tantalum vanadium nitride Ta2VN3 in P-6m2
functional: PBEsol
volume per atom: 10.0 Å^3/atom

barium palladium platinum boride Ba2PdPt2B2 in Cmcm
functional: r2SCAN
shear modulus: 42 GPa
modulus of elasticity: 112 GPa